DFT (PBE) predicts that Fe3Co2Mn (P-3m1) has a cell volume (6 atoms) of 69.29 Å³ and a volume per atom of 11.55 Å³.
mBEEF gives ZnSiN2 (I-42d) a unit-cell volume of 164.2 Å³, a number of atoms in the cell of 16 and a volume per atom of 10.26 Å³.
MACE-MPA-0 (machine-learned potential) gives ordered PbHgS0.5Se1.5 (R3m) a unit cell volume (hexagonal axes, 24 atoms) of 823.3 Å³.
DFT-LDA predicts that gamma-InSe (R3m) has a conventional cell volume (hexagonal axes, Z = 6) of 338.5 Å³.
DFT (r2SCAN) predicts that RbOsV2O8 (C2/m) has a volume of the conventional unit cell of 402.0 Å³ and a number of formula units Z of 2.
r2SCAN+SOC predicts that W4PdSi5 (P4/mmm) has a unit-cell volume of 139.9 Å³ and a number of formula units Z of 1.
DFT (PBEsol) gives HfTaNbC3 (P3m1) a unit cell volume of 68.31 Å³, a number of atoms in the cell of 6 and a volume per atom of 11.38 Å³.
DFT (r2SCAN) gives ordered InP0.5Sb0.5 (R3m) a conventional cell volume (hexagonal axes, 12 atoms) of 363.9 Å³.
DFT (PBEsol) predicts that NaLi2AlH6 (P-3) has a volume of the unit cell of 194.0 Å³, a number of formula units Z of 2 and a volume per atom of 9.700 Å³.
r2SCAN+rVV10 predicts that YScZnIn (F-43m) has a unit cell volume of 357.5 Å³, a number of formula units Z of 4 and a volume per atom of 22.34 Å³.
MACE-MPA-0+D3(BJ) (machine-learned potential) predicts that MgSnSb2O8 (C2/m) has a cell volume V of 323.6 Å³ and a number of atoms in the cell of 24.
r2SCAN+rVV10+SOC gives SnGe7 (I-42m) a volume of the conventional unit cell (16 atoms) of 383.6 Å³.
DFT (r2SCAN) gives Y3SbO6 (R-3) a unit cell volume (hexagonal axes) of 910.7 Å³ and a number of formula units Z of 6.
r2SCAN+rVV10 gives ferroelectric NaNO2 a cell volume of 100.8 Å³ and a number of atoms in the cell of 8.
DFT (r2SCAN) gives CsSnSb (P6_3mc) a cell volume (Z = 2) of 251.9 Å³.
SevenNet-0 (machine-learned potential) predicts that Y2RuNi (P4/mmm) has a unit cell volume (Z = 1) of 79.20 Å³.
DFT (PBE) predicts that Ti2PtNiSi4 (Pm) has a volume of the unit cell (8 atoms) of 119.6 Å³ and a volume per atom of 14.96 Å³.
r2SCAN+rVV10 predicts that NiI2 (P-3m1) has a volume of the conventional unit cell (3 atoms) of 87.81 Å³.
r2SCAN+rVV10 predicts that Na2MgP (P4/nmm) has a volume of the conventional unit cell of 200.1 Å³ and a number of formula units Z of 2.
r2SCAN+D3(BJ) predicts that NbTiGeSi3 (C2) has a unit-cell volume (12 atoms) of 173.3 Å³.
rMS-RPBEl predicts that KSr2AsO (P4/mmm) has a unit-cell volume of 132.2 Å³, a number of atoms in the cell of 5 and a volume per atom of 26.44 Å³.
r2SCAN+D3(BJ) gives ordered Zr0.5Ti0.5Te3 (Pm) a cell volume V of 226.4 Å³ and a number of atoms in the cell of 8.
vdW-DF-cx gives HoPO4 (I41/amd) a cell volume V (24 atoms) of 282.5 Å³.
rVV10 gives ordered AuSeBr0.25Cl0.75 (P1) a unit cell volume of 329.6 Å³ and a number of atoms in the cell of 12.
SCAN+rVV10 predicts that Ti8AgPdZn2 (I4/mmm) has a volume of the conventional unit cell of 385.3 Å³ and a number of formula units Z of 2.
PBEsol+D3 gives MgCd3O4 (P-43m) a unit-cell volume of 120.7 Å³ and a number of formula units Z of 1.
vdW-DF-cx gives Pt2Bi3Sb (P2_1) a cell volume (Z = 2) of 297.6 Å³ and a volume per atom of 24.80 Å³.
DFT (r2SCAN) predicts that CsLi2Sb (Fm-3m) has a unit cell volume of 454.6 Å³ and a number of formula units Z of 4.
r2SCAN+rVV10 gives PrRu2Ge2 (I4/mmm) a cell volume V (10 atoms) of 182.8 Å³ and a volume per atom of 18.28 Å³.
rev-vdW-DF2 predicts that Bi2SeS2 (Pnma) has a cell volume V (Z = 4) of 530.4 Å³.
hybrid DFT (HSE06) gives LaTa7O19 (P1) a cell volume V of 363.7 Å³ and a number of atoms in the cell of 27.
r2SCAN+U predicts that hexagonal RbNiF3 has a unit cell volume of 423.6 Å³ and a number of atoms in the cell of 30.